Calculated properties

formula & space group & case & method & r2SCAN BTE 4ph share of heat-carrying phonon scattering at room temperature [%] & Λ$_{50}$ at room temperature (phonon BTE, r2SCAN) [nm] \\
\hline
SrAs2P & P-1 & temperature: 300 & r2SCAN & 8.8 & 27.4 \\